DFT results

## 3C-Ag(100)/rock-salt NbN(100)
r²SCAN+rVV10 results
interfacial work of separation: 1.47 J/m^2
minimum atom–atom distance between film and substrate: 2.43 Å
contact potential difference: 1.17 eV

## TiVC2 in R-3m
DFT-r2SCAN results
11 component of the elastic stiffness tensor in Voigt notation: 578 GPa
12 component of the elastic stiffness tensor in Voigt notation: 143 GPa
13 component of the elastic stiffness tensor in Voigt notation: 157 GPa
33 component of the elastic stiffness tensor in Voigt notation: 567 GPa
44 component of the elastic stiffness tensor in Voigt notation: 225 GPa
14 component of the elastic stiffness tensor in Voigt notation: 18.8 GPa

## orthorhombic SiS2(010) contacted by cubic Fe(100)
r²SCAN+rVV10 with HSE06 band edges results
remark: this method failed a lab check: a barrier's change between two metals on one substrate
barrier height Φ_Bn: 2.31 eV
barrier height Φ_Bp: 1.57 eV

## C2H12FN6O3P in Cm
r²SCAN+rVV10 results
electron effective mass m_n* (density of states): 1.0 m0
conduction band effective density of states N_c at 300 K: 2.5e+19 per cm³
energy separation between the two lowest conduction bands: 0.17 eV
effective mass of holes: 3.4 m0
m_h* (DOS): 4.5 m0
effective density of states for holes at T = 300 K: 2.4e+20 per cm³

## HfO2–crystalline Ta3TiC4 interface
r²SCAN with HSE06 band edges results
remark: a learned potential made the glass; doubtful
barrier height Φ_Bp: 4.016 eV

## Au8Ag3Pd in No. 2
DFT-r2SCAN results
volume: 17.2 Å³/atom

## Au3GeP7 in No. 11, electrons
HSE06 with spin–orbit coupling results
600 K Seebeck coefficient when doped to 1e+18 carriers per cubic centimeter: -9 μV/K
600 K Seebeck coefficient when doped to 1e+19 carriers per cubic centimeter: -21 μV/K
600 K Seebeck coefficient when doped to 1e+20 carriers per cubic centimeter: -86 μV/K
600 K Seebeck coefficient when doped to 1e+21 carriers per cubic centimeter: -37 μV/K

## Bi2AuBa2 in No. 12
r²SCAN+rVV10 results
unscreened plasma frequency: 1.30 eV
rms band velocity at the Fermi level: 5.64 ×10⁵ m/s
product of resistivity and mean free path: 168 ×10⁻¹⁶ Ω m²
smallest principal plasma frequency: 0.55 eV
maximum Drude plasma frequency: 1.80 eV
ρλ product along the best axis: 91.1 ×10⁻¹⁶ Ω m²